DFT results

When Mg3HgTe4 (space group P-43m, #215) is calculated with PET-OMat-S (machine-learned potential), the volume of the unit cell is 280.9 Å³ and the number of formula units Z is 1. When Sn2SiGe (space group P-4m2, #115) is calculated with GFN1-xTB (tight binding), the unit cell volume is 111.7 Å³, the number of formula units Z is 1 and the volume per atom is 27.91 Å³.